At the r2SCAN+rVV10 level, amorphous Si0.89Ba0.11O1.89 (remark: a learned potential made the glass) shows a mass per unit volume of 2.68 g/cm3.
At the r2SCAN level, CaIrB (calcium iridium boride) in P-6m2 shows a N(E_F) of 0.36 per eV per atom.
At the r2SCAN level, Ca3P3N7 in P2/c shows a pressure coefficient of the band gap dE_g/dP of -0.8 meV/GPa, a computed volume deformation potential of the band gap a_V of 0.08 eV, a computed direct band gap deformation potential ∂E_g,dir/∂ln V of -1.66 eV and a bulk modulus under hydrostatic loading of 97.1 GPa.
According to AM05, Ba2ScO3 (barium scandium oxide) in Immm (ε_[001] = +1.5%, uniaxial) has an atomic volume of 18 Å³ per atom.
According to HSE06, Sc2W3O12 in Pbcn has a formation energy from the elements of -2.7 eV per atom. Experimentally, Sc2W3O12 (Pbcn) has a formation enthalpy of -4657 kJ/mol.
At the r2SCAN level, the (100) surface plane of LaNiRuGe2 (lanthanum nickel ruthenium germanide) in I-4m2 (film 10.2 angstroms in thickness) shows a ⟨d_NN⟩ of 2.478 Å, a z_max − z_min of the slab's atomic positions of 8.629 Å and a min. internuclear distance of 2.274 Å.
According to r2SCAN, BiAl(PO4)2 in C2/m has a computed direct band gap deformation potential ∂E_g,dir/∂ln V of -6.60 eV and a bulk modulus under hydrostatic loading of 101 GPa.
At the r2SCAN level, RbCd2F5 (rubidium cadmium fluoride) in Immm shows a Cd–F nearest-neighbor distance of 2.19 Å and a Rb–F nearest-neighbor distance of 2.86 Å.
According to vdW-DF-C09, In4AlGaN6 (indium aluminum gallium nitride) in Pm (remark: doubtful: the gap is so narrow that the bands may be inverted) has a harmonic mean of the directional hole effective masses of 0.126 m₀.
At the r2SCAN+rVV10 with HSE06 band edges level, an orthorhombic Ag2SeO4(011)/tetragonal LaOF(100) stack shows a barrier height for holes going from Ag2SeO4 to LaOF of 1.11 eV and a barrier height for electrons going from LaOF to Ag2SeO4 of -3.24 eV.
At the HSE06 level, Sr2BiFeO6 (strontium bismuth iron oxide) in P21/c shows a computed energy gap of 1.9 eV.
At the HSE06 level, the complex formed by a W-for-Hf substitution and a Ca-for-Hf substitution in monoclinic hafnia (remark: the host may rearrange around Ca_Hf–W_Hf(+3); the host may rearrange around Ca_Hf–W_Hf(+2)) shows an E(3+/2+) - E_VBM of 0.22 eV and an E_CBM - E(3+/2+) of 5.47 eV.
According to HSE06 + SOC, holes in the valence band of TaVO5 (tantalum vanadium oxide) in P4/n has a Seebeck coefficient at 600 K and a carrier concentration of 1e+18 cm⁻³ of 799 μV K⁻¹, a Seebeck coefficient at 600 K and a carrier concentration of 1e+19 cm⁻³ of 601 μV K⁻¹, a Seebeck coefficient at 600 K and a carrier concentration of 1e+20 cm⁻³ of 402 μV K⁻¹ and a Seebeck coefficient at 600 K and a carrier concentration of 1e+21 cm⁻³ of 205 μV K⁻¹.
According to r2SCAN+rVV10, Ca2PbSiO4I2 in P-1 has a magnetic moment of 0.0 μB per atom.
According to r2SCAN + SOC, NaCuTe (sodium copper telluride) in P4/nmm has a S (undoped, τ ∝ 1/DOS, 600 K) of -893 μV K⁻¹ and a S (undoped, τ ∝ 1/DOS, 900 K) of -603 μV K⁻¹.
According to HSE06, GaAl3N3Sb in Cm has a formation energy from the elements of -0.5 eV per atom.